Simulation summary

According to PET-OMAD-S (machine-learned potential), Cd3Pt4Al (I4/mmm) has a volume of the unit cell (16 atoms) of 257.4 Å³. At the PET-MAD-S 1.6 (machine-learned potential) level, orthorhombic GaMg2PN4 (Pmn21) shows a volume of the unit cell (16 atoms) of 175.8 Å³ and a volume per atom of 10.99 Å³. At the PET-OMat-S (machine-learned potential) level, Al3PAs2 (C2221) shows a volume of the unit cell of 542.4 Å³ and a number of formula units Z of 4. At the DFT-LDA level, trigonal In2PAs (P3m1) shows a volume of the unit cell of 103.5 Å³, a number of formula units Z of 1 and a volume per atom of 25.88 Å³. According to r²SCAN, hexagonal Ti6SiTe2 (P-62m) has a volume of the unit cell of 160.1 Å³ and a number of atoms in the cell of 9. At the optPBE-vdW level, monoclinic Cu2SiTe3 (Cm) shows a volume of the unit cell (12 atoms) of 327.5 Å³. At the r²SCAN+rVV10 level, wurtzite GaAs (P63mc) shows a volume of the unit cell (Z = 2) of 90.00 Å³ and a volume per atom of 22.50 Å³. At the GGA-PBE level, rhombohedral TaVCSi (R3m) shows a volume of the unit cell (hexagonal axes) of 156.2 Å³ and a number of formula units Z of 3. At the r²SCAN level, Ca4Ni2CuC5 (C2/m) shows a volume of the unit cell (24 atoms) of 379.0 Å³ and a volume per atom of 15.79 Å³. According to vdW-DF3-opt2, marcasite-type FeSe2 (Pnnm) has a volume of the unit cell (Z = 2) of 98.28 Å³. At the revPBE+D3 level, rhombohedral ZnMgO2 (R3m) shows a volume of the unit cell (hexagonal axes) of 148.8 Å³ and a number of atoms in the cell of 12. According to r²SCAN, tetragonal CuMgBa (P4/nmm) has a volume of the unit cell (6 atoms) of 182.1 Å³. According to GGA-PBE, monoclinic Bi (C2/m) has a volume of the unit cell of 136.1 Å³ and a number of atoms in the cell of 4. According to optB88-vdW, tetragonal MoZrN2 (P4/mmm) has a volume of the unit cell (4 atoms) of 45.12 Å³ and a volume per atom of 11.28 Å³. According to GGA-PBEsol, BaMnF4 (Cmc21) (remark: not the ground state) has a volume of the unit cell (24 atoms) of 375.2 Å³. According to GGA-PBEsol, fcc Ti has a volume of the unit cell of 66.87 Å³ and a number of atoms in the cell of 4.